First-principles data

r2SCAN meta-GGA gives the 151Eu Mössbauer spectrum of Eu2Mo3O12 [Pba2] a mean isomer shift against EuF3 of 1.6 mm/s.